First-principles data

At the r²SCAN level, RuLiCsF6 (#149) shows a site moments (Ru) of 1.20 μB and a site moments (F) of 0.06 μB. At the r2SCAN+U level, PdNiTl2Cl6 (#225) shows a site moments (Ni) of 1.52 μB, a site moments (Pd) of -1.13 μB and a site moments (Cl) of -0.05 μB. At the r2SCAN+rVV10 level, AlMnRb2Se4 (#70) shows a site moments (Mn) of 3.74 μB and a site moments (Se) of -0.03 μB. According to r2SCAN+rVV10, GdBaCl5 (#15) has a site moments (Gd) of 6.96 μB. According to r²SCAN, Ga4Fe (#229) has a site moments (Fe) of 1.91 μB. At the r²SCAN level, Ta2Co3Ni3 (Pmmm) shows a site moments (Ta) of -0.11 μB. At the r²SCAN level, Mn5Sc2B4 (#69) shows a site moments (Sc) of -0.21 μB and a site moments (B) of -0.14 μB. At the r²SCAN level, Fe10Cr2Y (#71) shows a site moments (Y) of -0.35 μB. At the r2SCAN+U+rVV10 level, V3CsBr12 (#161) shows a site moments (V) of 1.32 μB. According to r2SCAN+U, NpAlLaO6 (#163) has a site moments (Np) of 1.06 μB and a site moments (O) of -0.05 μB. At the r2SCAN+rVV10 level, Ce3LiNa4Se8 (#166) shows a site moments (Ce) of 0.41 μB. At the r²SCAN level, GaFe2Si (#221) shows a site moments (Fe) of 0.15 μB.